Computed values

RbB$_{3}$O$_{5}$ (P2$_{1}$2$_{1}$2$_{1}$) | r2SCAN | elastic constant (C44) 34.8 GPa | elastic constant (C55) 17.5 GPa | elastic constant (C66) 16.4 GPa
Li$_{6}$Si$_{2}$O$_{7}$ (P$\bar{4}$2$_{1}$m) | r2SCAN | highest mode slope 6.5 cm-1/GPa | highest mode Gruneisen parameter 0.52 | least Gruneisen parameter of modes from 50 cm-1 0.31 | bulk modulus 86 GPa
ZrNiRhSi2 (I-4m2) | r2SCAN | states at the Fermi level per eV per atom of its element (Zr 4d) 0.78 | states at the Fermi level per eV per atom of its element (Ni 3d) 0.60 | states at the Fermi level per eV per atom of its element (Rh 4d) 0.48 | states at the Fermi level per eV per atom of its element (Si 3p) 0.20
ZrTl$_{2}$I$_{2}$Cl$_{4}$ (C2/m) | r2SCAN+rVV10 shifted to the HSE06 gap | refractive index at long wavelengths 2.17 | electronic permittivity 4.71 | refractive index at 589 nm 2.29 | birefringence at long wavelengths 0.034 | birefringence at 589 nm 0.047 | Abbe number 13
SnCuYSe$_{2}$S (Cmcm) | r2SCAN | distance to the next valence band 0.07 eV
OsRbCsF$_{6}$ (P312) | r2SCAN | quadrupole coupling size (Rb) 19.8 MHz | highest NQR line (Rb) 9.88 MHz | field gradient Vzz (F) 13.9 ×10²¹ V/m² | field gradient's asymmetry (F) 0.32
In$_{2}$CuAgSe$_{4}$ (I$\bar{4}$2m), electrons in the conduction band | HSE06 + SOC | highest power factor over relaxation time (300 K) 1.1 ×10¹⁰ W/(m K² s) | highest power factor over relaxation time (600 K) 3.0 ×10¹⁰ W/(m K² s) | highest power factor over relaxation time (900 K) 5.6 ×10¹⁰ W/(m K² s)
Zn$_{2}$Ni$_{2}$WTi (P$\bar{3}$m1) | MS0 | volume 12.8 Å³/atom
CaTa2O6 (C2/m) | PBEsol | static permittivity 13.7; vs observed: CaTa2O6 (phase not stated): static permittivity 21.2 (microwave dielectric ceramic)
Ta$_{2}$Li$_{8}$O$_{9}$ (P$\bar{1}$), V$_\text{O}$ center, 2i site at (0.42, 0.36, 0.06) | r2SCAN with HSE06 band edges | emission width at 300 K (hole capture at charge +1) 0.79 eV
As$_{2}$S$_{3}$ (P2$_{1}$/m), in the unit cell of Sb$_{2}$S$_{3}$ | r2SCANh | reflectance at 589 nm 54.95 % | refractive index at 589 nm 4.799 | extinction coefficient at 589 nm 2.997 | refractive index at 193 nm 1.381 | extinction coefficient at 193 nm 1.885; vs observed: unstrained As2S3 (phase not stated): refractive index 2.7
TbAs (100) deposited on Na$_{2}$PtO$_{2}$ (001), fit 2 | r2SCAN+rVV10 (remark: this method failed a lab check: work of separation) | work of separation 0.631 J/m²